At the r²SCAN level, LiMg3S3Cl (P4/mmm) shows an E_form of -1.76 eV per atom.